DFT results

r2SCAN run on Pt₆Si₅ (P2₁/m, monoclinic), (103)-oriented surface finished: workfunction = 4.85 eV
r2SCAN run on Co8FeS8 (Fm-3m) finished: Vzz(Co) = -0.76 ×10²¹ V/m², EFG asymmetry parameter η at the Co site = 0.00, modulus of the cobalt nuclear quadrupole coupling e²Qq/h = 7.72 MHz, Co NQR frequency ν_NQR (highest line) = 1.66 MHz, Vzz(Fe) = 0.00 ×10²¹ V/m²
r²SCAN+D3(BJ) run on Ca₂CdI₆ (P3̄1m, trigonal), atomically thin sheet, 1 monolayer finished: cleavage energy Ecl = 0.17 J/m^2
r²SCAN+rVV10 run on C4H10Bi (P21/c) finished: E_above_hull = 133 meV atom⁻¹, cohesive energy (E_coh) = 3.86 eV/atom, ρ = 3.09 g/cm^3, formation energy per atom including spin-orbit coupling = -0.073 eV/atom
MACE-MPA-0 (machine-learned potential) run on FeCoIn (P6₃/mmc, hexagonal) finished: cell volume per atom = 14.5 Å^3/atom
r²SCAN + SOC run on BaAg₂SnSe₂S₂ (C2, monoclinic) (remark: The undoped crystal's own electrons and holes change the coefficient by 10 μV/K or more up to 10¹⁸ per cm³ at 900 K, and the second set's often at heavier doping and lower temperature too. Those values hang on the gap, and on giving electrons and holes the same relaxation time. r2SCAN usually makes a gap too narrow. HSE06 gives these bands a gap of 1.10 eV) finished: undoped σ/τ along the least conducting axis at 300 K = 5.9e-06 ×10¹⁸ per Ω m s, undoped σ/τ along the least conducting axis at 600 K = 0.0049 ×10¹⁸ per Ω m s, undoped σ/τ along the least conducting axis at 900 K = 0.060 ×10¹⁸ per Ω m s
r2SCAN run on Ca3Cu9Al2 (Immm) finished: theoretical band gap Eg = 0.00 eV
r2SCAN run on BaMgO₂ (Pnma, orthorhombic), (010)-oriented surface, 5.2 Å thick finished: surface electron affinity χ = 1.41 eV
PBEsol with the coupling to phonons run on Zr₂Ta₃C₄O (R3̄m, rhombohedral) finished: Sommerfeld constant γ = 16.16 mJ/(mol K²)
HSE06 run on FrLuO2 (P63/mmc) finished: theoretical band gap Eg = 3.80 eV
r²SCAN+rVV10 run on Ir (111) on a fluorite-type ThO₂ (110) substrate finished: interfacial spacing d = 2.46 Å
r2SCAN run on beta′-MoO₃, +6.75% shear deformation between [010] and [001] finished: mean nearest-neighbour distance = 1.756 Å, d_min(Mo–first shell) = 1.718 Å, longest center-to-vertex distance in the Mo coordination polyhedron = 2.300 Å